{"compound": "Ca1 Cl3 Cs1", "space_group": "P63/mmc", "method": "r²SCAN+rVV10", "unit cell volume [Å³]": 1252, "number of atoms in the cell": 40}